With r²SCAN + spin-orbit coupling, we obtain for negative charge carriers (e⁻) in Ce(SO4)2·4H2O in Fddd (remark: The undoped crystal's own electrons and holes change the coefficient by 10 μV/K or more up to 10¹⁸ per cm³ at 600 K and up to 10²⁰ at 900 K, and the second set's often at heavier doping and lower temperature too. Those values, of which some even have their sign reversed, hang on the gap, and on giving electrons and holes the same relaxation time. r2SCAN usually makes a gap too narrow. HSE06 gives these bands a gap of 2.56 eV; The electrons are so heavy that they may hop rather than move in bands, which the calculation assumes) a peak τ-scaled power factor σS²/τ at 300 K of 0.28 ×10¹⁰ W/(m K² s) and a peak τ-scaled power factor σS²/τ at 600 K of 0.30 ×10¹⁰ W/(m K² s).
Calculations on hole carriers in cubic CsPbCl3 in Pm-3m with r²SCAN + spin-orbit coupling yield a maximum PF/τ at 900 K with a Seebeck coefficient of at least 100 μV/K in magnitude of 8.4 ×10¹⁰ W/(m K² s).